Computed values

Formula  Symmetry  System  Functional  Remark  Result
MoF4  I4/mmm  -  r²SCAN+U+rVV10  -  max. atomic moment 1.03 Bohr magnetons; saturation magnetization 0.00 T; E(lowest non-FM order) − E(FM) -35 meV per magnetic atom
Zr6RhBi  Pm-3  -  DFT (r2SCAN)  -  Zr 4d PDOS at EF (states/eV/Zr atom) 1.21; Rh 4d PDOS at EF (states/eV/Rh atom) 0.35; Bi 6s PDOS at EF (states/eV/Bi atom) 0.019; Bi 6p PDOS at EF (states/eV/Bi atom) 0.15
Ca2Ru2Zn  #71  -  DFT (r2SCAN)  -  Ru 4d electron count per atom (filled states) 7.8; occupied Ru 4d band centre relative to EF -2.00 eV; Zn 3d electron count per atom (filled states) 10; occupied Zn 3d band centre relative to EF -7.20 eV
AgAu2Zn  #71  -  DFT (r2SCAN)  -  enthalpy of formation -0.1 eV per atom
LaMnFeGe2  I-4m2  on the lattice of LaMnFeSi2  DFT (r2SCAN)  doubtful: a control may not isolate what it is meant to, or may not be quite as described  softest optical mode frequency at q = 0 (negative if unstable) 78.09 cm-1
Ge5C  #119  -  PET-OMAD-S (machine-learned potential)  metallic, and in good metals electrons carry most of the heat; the lattice part leaves out scattering by electrons, so may be too high  mean κ_lat (T = 300 K) 18.79 W/mK; lattice thermal conductivity κ⊥ (normal to c) at room temperature 20.87 W/mK; lattice thermal conductivity parallel to c (300 K) 14.62 W/mK; average lattice thermal conductivity of the isotopically pure crystal at room temperature 20.62 W/mK
CuVCl4  #10  -  r²SCAN+U+rVV10  -  mean atomic volume 21 Å^3/atom
YCuSn  #194  -  DFT (r2SCAN)  -  mean atomic volume 22 Å^3/atom